At the r²SCAN level, monoclinic ZnCuY (#12) shows a main component V$_{zz}$ of the EFG tensor at Y of 2.18 ×10²¹ V/m², a (V$_{xx}$ − V$_{yy}$)/V$_{zz}$ at the Y site of 0.04, a main component V$_{zz}$ of the EFG tensor at Cu of 5.67 ×10²¹ V/m², a (V$_{xx}$ − V$_{yy}$)/V$_{zz}$ at the Cu site of 0.03, a magnitude of e²qQ/h at the Cu site of 30.2 MHz and a highest-frequency Cu NQR line of 15.1 MHz.
According to r²SCAN, CaAlCrO4 (P21/m) has a bulk modulus B$_0$ of 163 GPa.
At the r2SCAN+U level, KNiGa2(PO4)3·2H2O (110) (C2/c) (terminated by O over H, a half-occupied layer of O and P) shows a position of filled surface states above the valence band edge of 1.04 eV, a depth of empty surface states below the conduction band minimum of 1.14 eV and an average surface stress (f$_{xx}$ + f$_{yy}$)/2 (positive in tension) of 1.2 N/m.
According to PBEsol, rhombohedral SnAg$_5$ (#155) ((10$\bar{1}$0) plane strained biaxially by +1.2%) has a N(E) within ~0.2 eV of E$_F$ of 0.262 states/eV per atom, a strain energy of 2.118 meV per atom and a mean biaxial stress (tension positive) of 1.670 GPa.
According to r²SCAN, cubic GaPtNb (#216) (absolute temperature 300 K) has a 3rd-order/2nd-order force ratio in percent for thermal displacements with classical statistics of 13, a 4ph percentage of the scattering rate of heat-carrying modes of 5 and a coherences' conductivity κ$_C$ as a percentage of total lattice thermal conductivity of 1.
At the r²SCAN level, the NaCl-type scandium bismuthide (100) surface shows a surface energy γ of 0.53 J/m².
According to PBEsol, trigonal AlGa$_3$P$_2$Sb$_2$ (#156) (using the Ga$_3$AlAs$_2$Sb$_2$ cell parameters) has a lowest optical phonon frequency at Γ (imaginary shown as negative) of 39.10 cm⁻¹.
At the r2SCAN+rVV10 level, non-crystalline Si$_{0.79}$B$_{0.21}$O$_{1.286}$N$_{0.406}$ (remark: a learned potential made the glass; the cells have voids) shows an ε$_∞$ of 2.46 and a static dielectric constant of 4.40.
At the vdW-DF3-opt2 level, orthorhombic Zn$_2$BaO$_3$ (#71) shows a crystallographic density D$_x$ of 6.56 g cm⁻³ and an energy above the convex hull of competing phases of 17 meV per atom.
At the r²SCAN level, monoclinic InYBaO$_4$ (#14) shows a high-frequency dielectric constant ε$_∞$ of 4.07, a lattice contribution to the static dielectric constant of 13.1, a real part of the refractive index of 2.02, a refractive index anisotropy (Δn) of 0.023, a normal-incidence reflectance below the band gap of 0.114 and an electronic polarisability of 13.0 Å³ per formula unit.
According to r²SCAN, rhombohedral GaZn$_2$IrSc$_4$ (#166) has a wavelength of the reflectance dip of 460 nm and a reflectance at the dip of 41 %.
At the r²SCAN level, orthorhombic Cu$_2$BaGe$_2$O$_7$ (#62) shows an E_above_hull of 1 meV per atom, a cohesive energy E$_c$ of 4.89 eV per atom and a crystallographic density D$_x$ of 5.20 g cm⁻³.
At the r²SCAN level, monoclinic Al$_8$Cu$_2$Pt$_2$Ca$_3$Sr (#8) shows an average distance between Sr and its 15 nearest neighbours of 3.378 Å and an average distance between Ca and its 15 nearest neighbours of 3.362 Å.
At the PBEsol level, Co3PtSi4 (R3) shows a lowest optical phonon frequency at Γ (imaginary shown as negative) of 118.8 cm⁻¹, a basal-plane resistivity due to electron-phonon scattering at room temperature of 42.79 μΩ·cm, an e-ph resistivity at room temperature (I ∥ c) of 38.42 μΩ·cm, a λ of 0.348 and an electronic MFP λ$_e$ (T = 300 K) of 4.463 nm.
According to r2SCAN+U, monoclinic Fe$_4$P$_3$O$_{15}$H$_3$ (#15) has a CBM effective mass of 48.00 m_0.
At the PBEsol+DMFT level, cubic CoTaSi (#216) shows a max. long-lived d moment (PM state) of 0.000 μB and a largest unscreened (instantaneous) d-shell local moment of 1.368 μB.